Computed values

KZnBr₃·2H₂O in P2₁/c by r2SCAN => elastic constant C44 6.0 GPa, elastic constant C55 4.7 GPa, elastic constant C66 7.6 GPa, elastic constant C15 0.9 GPa, elastic constant C25 0.5 GPa, elastic constant C35 -2.0 GPa
Ti2NbV in F-43m by r2SCAN => Curie temperature TC 1130 K, mean-field critical temperature 1500 K, magnon bandwidth W 326 meV
Hf2MnNi2 in Immm by PET-OMat-S (machine-learned potential) => formation energy per atom -0.35 eV/atom
BaZrN₂(001) [P4/nmm]/InGaO₃(112̄0) [P6₃/mmc] stack by r2SCAN+rVV10 => interfacial work of separation 2.16 J/m², closest atomic contact across the interface 2.14 Å, dipole-induced potential shift at the interface -3.48 eV